compound & symmetry & method & cell volume V (hexagonal axes, Z = 3) [Å³] & volume per atom [Å³] \\
\hline
SrNiF6 & R-3m & r2SCAN & 289.7 & 12.07 \\